compound & space group & method & result \\
\hline
La3Au2In3 & P-62m & r²SCAN & interband ε2 (0.5 eV) 67; interband ε2 (0.75 eV) 51; interband ε2 (1 eV) 46; interband ε2 (1.25 eV) 33; interband ε2 (1.5 eV) 27; interband ε2 (2 eV) 17 \\
EuNi2B2C & I4/mmm & r²SCAN & interband ε2 (0.5 eV) 42; interband ε2 (0.75 eV) 37; interband ε2 (1 eV) 26; interband ε2 (1.25 eV) 24; interband ε2 (1.5 eV) 22; interband ε2 (2 eV) 18 \\
MnPdAuZn & I-4m2 & r²SCAN & interband ε2 (3 eV) 12; interband ε2 (5 eV) 6.5 \\
ZrCu2 & I4/mmm & r²SCAN & interband ε2 (3 eV) 11; interband ε2 (5 eV) 13 \\
YMgGa4 & P-6m2 & r²SCAN & interband ε2 (0.5 eV) 53; interband ε2 (0.75 eV) 81; interband ε2 (1 eV) 70; interband ε2 (1.25 eV) 58; interband ε2 (1.5 eV) 43; interband ε2 (2 eV) 27 \\
ScNbP & Pnma & r²SCAN & interband ε2 (0.5 eV) 27; interband ε2 (0.75 eV) 32; interband ε2 (1 eV) 26; interband ε2 (1.25 eV) 24; interband ε2 (1.5 eV) 23; interband ε2 (2 eV) 23 \\
Hf6MoZn5 & Cmmm & r²SCAN & interband ε2 (0.5 eV) 30; interband ε2 (0.75 eV) 22; interband ε2 (1 eV) 22; interband ε2 (1.25 eV) 25; interband ε2 (1.5 eV) 28; interband ε2 (2 eV) 25 \\
BaPd3AsP & Cmcm & r²SCAN & interband ε2 (0.5 eV) 26; interband ε2 (0.75 eV) 26; interband ε2 (1 eV) 17; interband ε2 (1.25 eV) 14; interband ε2 (1.5 eV) 12; interband ε2 (2 eV) 13 \\
Ni6IrZn5 & Immm & r²SCAN & interband ε2 (0.5 eV) 83; interband ε2 (0.75 eV) 63; interband ε2 (1 eV) 65; interband ε2 (1.25 eV) 54; interband ε2 (1.5 eV) 36; interband ε2 (2 eV) 20 \\
NiRu2Al3 & Cmmm & r²SCAN & interband ε2 (3 eV) 11; interband ε2 (5 eV) 5.2 \\
Ti2AuZn & Pmmm & r²SCAN & interband ε2 (0.5 eV) 64; interband ε2 (0.75 eV) 42; interband ε2 (1 eV) 29; interband ε2 (1.25 eV) 25; interband ε2 (1.5 eV) 20; interband ε2 (2 eV) 15 \\
ScTiZn2 & Fm-3m & r²SCAN & interband ε2 (0.5 eV) 30; interband ε2 (0.75 eV) 21; interband ε2 (1 eV) 19; interband ε2 (1.25 eV) 22; interband ε2 (1.5 eV) 28; interband ε2 (2 eV) 13 \\
Sr2Au6Ge3 & P-62m & r²SCAN & interband ε2 (0.5 eV) 50; interband ε2 (0.75 eV) 35; interband ε2 (1 eV) 44; interband ε2 (1.25 eV) 26; interband ε2 (1.5 eV) 23; interband ε2 (2 eV) 15 \\
BaPtZn4 & Pmma & r²SCAN & interband ε2 (3 eV) 8.0; interband ε2 (5 eV) 5.7 \\
Hf2Ga3 & P4/m & r²SCAN & interband ε2 (3 eV) 19; interband ε2 (5 eV) 11 \\
RhIrCuSn & F-43m & r²SCAN & interband ε2 (0.5 eV) 15; interband ε2 (0.75 eV) 20; interband ε2 (1 eV) 25; interband ε2 (1.25 eV) 23; interband ε2 (1.5 eV) 24; interband ε2 (2 eV) 18 \\
Cu2Au & Pnma & r²SCAN & interband ε2 (0.5 eV) 61; interband ε2 (0.75 eV) 22; interband ε2 (1 eV) 10; interband ε2 (1.25 eV) 5.5; interband ε2 (1.5 eV) 3.3; interband ε2 (2 eV) 8.9 \\
CaZr4S8 & R-3m & r²SCAN & interband ε2 (3 eV) 5.4; interband ε2 (5 eV) 5.2 \\
Ti3MoIr2 & Cmmm & r²SCAN & interband ε2 (0.5 eV) 43; interband ε2 (0.75 eV) 31; interband ε2 (1 eV) 34; interband ε2 (1.25 eV) 40; interband ε2 (1.5 eV) 43; interband ε2 (2 eV) 40 \\
Mg2Pd3P & R-3m & r²SCAN & interband ε2 (0.5 eV) 24; interband ε2 (0.75 eV) 17; interband ε2 (1 eV) 19; interband ε2 (1.25 eV) 22; interband ε2 (1.5 eV) 27; interband ε2 (2 eV) 17 \\
LaY2Ni2B2N3 & I4/mmm & r²SCAN & interband ε2 (0.5 eV) 27; interband ε2 (0.75 eV) 13; interband ε2 (1 eV) 11; interband ε2 (1.25 eV) 7.2; interband ε2 (1.5 eV) 5.7; interband ε2 (2 eV) 4.2 \\
Y2IrIn8 & P4/mmm & r²SCAN & interband ε2 (3 eV) 11; interband ε2 (5 eV) 7.0 \\
BaRhZn2Ge & P4/mmm & r²SCAN & interband ε2 (0.5 eV) 5.6; interband ε2 (0.75 eV) 9.3; interband ε2 (1 eV) 11; interband ε2 (1.25 eV) 13; interband ε2 (1.5 eV) 15; interband ε2 (2 eV) 14 \\
Y2ScRu & Pnma & r²SCAN & interband ε2 (0.5 eV) 81; interband ε2 (0.75 eV) 53; interband ε2 (1 eV) 34; interband ε2 (1.25 eV) 23; interband ε2 (1.5 eV) 21; interband ε2 (2 eV) 19 \\
Pt6In2B & Fm-3m & r²SCAN & interband ε2 (3 eV) 10; interband ε2 (5 eV) 6.7 \\
ZrTi2Ta & P4/mmm & r²SCAN & interband ε2 (3 eV) 15; interband ε2 (5 eV) 13 \\
La5Ru2Pt2 & Cmce & r²SCAN & interband ε2 (0.5 eV) 66; interband ε2 (0.75 eV) 55; interband ε2 (1 eV) 46; interband ε2 (1.25 eV) 40; interband ε2 (1.5 eV) 35; interband ε2 (2 eV) 27 \\
Mg5Cu & C2/m & r²SCAN & interband ε2 (3 eV) 3.1; interband ε2 (5 eV) 1.1 \\
LaNiGa11 & C2/m & r²SCAN & interband ε2 (0.5 eV) 157; interband ε2 (0.75 eV) 114; interband ε2 (1 eV) 81; interband ε2 (1.25 eV) 70; interband ε2 (1.5 eV) 55; interband ε2 (2 eV) 33 \\
La4Pd3Au & Pmm2 & r²SCAN & interband ε2 (3 eV) 11; interband ε2 (5 eV) 6.8 \\
La6S5 & C2/m & r2SCAN+rVV10 & interband ε2 (3 eV) 3.8; interband ε2 (5 eV) 2.9 \\
Ru2GaAs & P4/mmm & r²SCAN & interband ε2 (3 eV) 22; interband ε2 (5 eV) 7.0 \\